{"formula": "Fm-3m YH2(111) on P63/mmc MoSe2(0001), fit 2", "xc": "r2SCAN+rVV10 with HSE06 band edges", "remark": "this method failed a lab check: a barrier's change between two metals on one substrate", "n-type SBH [eV]": 0.432, "p-type SBH [eV]": 0.969}
{"formula": "ordered Cd0.25Zn0.75O", "sg": "R3m", "xc": "SevenNet-l3i5 (machine-learned potential)", "C44 [GPa]": 24.02, "Poisson's ratio (Hill)": 0.383, "longitudinal sound speed in the polycrystalline material [km/s]": 5.324, "polycrystalline shear wave velocity [km/s]": 2.315, "Debye temperature from elastic constants [K]": 327.3}
{"formula": "Zr6IrZn3", "sg": "P21/m", "xc": "r2SCAN meta-GGA", "avg. Bader vol. (Zr) [Å3]": 17.1, "avg. Bader vol. (Ir) [Å3]": 27.0, "avg. Bader vol. (Zn) [Å3]": 20.6}
{"formula": "SrHfSi3O9", "sg": "P-6c2", "xc": "r2SCAN meta-GGA", "strongest IR peak position [cm-1]": 934, "absolute infrared intensity of the most intense band [km/mol]": 3318, "total IR intensity [km/mol]": 11425, "highest LO frequency of the IR-active modes [cm-1]": 1123}
{"formula": "ZnBeO2", "sg": "I-42d", "case": "temperature: 300, mass of: Be, mass: 65.4", "xc": "Boltzmann equation in r2SCAN, with Be's mass set to 65.4", "Tr(κ_ph)/3 at room temperature from the phonon Boltzmann equation at the r2SCAN level, with one atomic species assigned a different mass [W m-1 K-1]": 29.77, "lattice thermal conductivity along the most conductive direction at room temperature (BTE, r2SCAN, atomic mass of one element changed) [W m-1 K-1]": 31.67, "lowest directional κ_L at room temperature (r2SCAN, phonon BTE, mass of one element altered) [W m-1 K-1]": 25.96, "κ_lat anisotropy ratio (max/min) at room temperature from the r2SCAN phonon BTE with mass substitution on a single element": 1.22, "mean phonon thermal conductivity of the isotopically pure crystal at room temperature from the Boltzmann transport equation in r2SCAN, with the mass of one element altered [W m-1 K-1]": 31.06, "mean relative phonon linewidth at room temperature (BTE, r2SCAN, one element's mass changed) [%]": 1.21}
{"formula": "Ca3Pd2Zn2P4", "sg": "P-3m1", "xc": "r2SCAN meta-GGA", "Im ε_inter at ħω = 0.5 eV": 0.58, "Im ε_inter at ħω = 0.75 eV": 5.9, "Im ε_inter at ħω = 1 eV": 10, "Im ε_inter at ħω = 1.25 eV": 3.7, "Im ε_inter at ħω = 1.5 eV": 1.7, "Im ε_inter at ħω = 2 eV": 9.2}
{"formula": "BaYTe2", "sg": "R3m", "xc": "r2SCAN+rVV10", "N(E_F) with SOC [per eV per atom]": 0.67}
{"formula": "rock-salt BaSe", "xc": "B3LYP", "calculated minimum direct band gap [eV]": 3.503, "observed": "smallest direct gap 3.66 eV (NaCl structure, 2 K, at X)"}
{"formula": "ordered Hf2Sn0.5Ge0.5", "sg": "P4/mcc", "xc": "r2SCAN meta-GGA", "avg. Bader charge (Hf) [e]": 0.79, "avg. Bader charge (Sn) [e]": -1.44, "avg. Bader charge (Ge) [e]": -1.71}
{"formula": "CsRuCl6", "sg": "R-3m", "xc": "r2SCAN+rVV10 shifted to the HSE06 gap", "calculated absorption threshold measured from the band-gap energy [eV]": 0.17, "direct absorption onset at α = 10 μm⁻¹ [eV]": 2.08, "α_dir(589 nm) [per μm]": 17, "theoretical maximum power conversion efficiency of a 0.5 μm thick solar cell from direct absorption [%]": 23.6}
{"formula": "Sc6ZnIn5", "sg": "Cmmm", "xc": "r2SCAN meta-GGA", "occupation n_5p per In atom": 2.6, "In 5p-band center vs. E_F (occupied states) [eV]": -2.49}
{"formula": "C18H8B2N4O4", "sg": "P-1", "xc": "r2SCAN+rVV10", "avg. Bader charge (C) [e]": 0.35, "avg. Bader charge (H) [e]": 0.10, "avg. Bader charge (B) [e]": 1.54, "avg. Bader charge (O) [e]": -1.36, "avg. Bader charge (N) [e]": -1.18}